First-principles data

Calculations on CaFe2(SeO3)4 (P1) with r2SCAN+U yield a B<sub>0</sub> of 59 GPa. Calculations on Ca<sub>4</sub>As<sub>3</sub> (I-43d, No. 220) with r2SCAN+rVV10 yield a B<sub>0</sub> of 50 GPa. With r2SCAN+rVV10, we obtain for BaSb (P-62m, No. 189) a B<sub>0</sub> of 31 GPa. Calculations on BaAu<sub>2</sub>Al<sub>3</sub> (P6/mmm, No. 191) with PBEsol yield a B<sub>0</sub> of 84 GPa. Calculations on BeCdSi2P4 (I-4) with r2SCAN yield a B<sub>0</sub> of 90 GPa. Calculations on Ba2IrO4 (I4/mmm) (on the lattice of Sr2IrO4) with r2SCAN yield a B<sub>0</sub> of 212 GPa. With r2SCAN+rVV10, we obtain for Ag2MgSnS4 (Pc) a B<sub>0</sub> of 59 GPa. With r2SCAN+rVV10, we obtain for Ag<sub>2</sub>CuSbTe<sub>4</sub> (I-42m, No. 121) a B<sub>0</sub> of 49 GPa. Calculations on Ce<sub>2</sub>Co<sub>3</sub>Ge<sub>5</sub> (Ibam, No. 72) with r2SCAN yield a B<sub>0</sub> of 107 GPa. With r2SCAN, we obtain for NaPd3H2 (Cmmm) a B<sub>0</sub> of 114 GPa. Calculations on Sr<sub>3</sub>Ag<sub>2</sub>Au<sub>9</sub> (Immm, No. 71) with r2SCAN yield a B<sub>0</sub> of 80 GPa. Calculations on Sc<sub>2</sub>SnTe<sub>4</sub> (R-3m, No. 166) with r2SCAN+rVV10 yield a B<sub>0</sub> of 32 GPa.